Calculated properties

* Al3CoW2 (No. 166): EAM (force field) (remark: doubtful: it relaxed to a cell whose proportions differ from the given one's by over 8%) volume of the unit cell (hexagonal axes, Z = 3) 275.2 Å³
* Sc2Au2Sn (P4/mbm): r²SCAN volume of the unit cell 204.1 Å³, number of atoms in the cell 10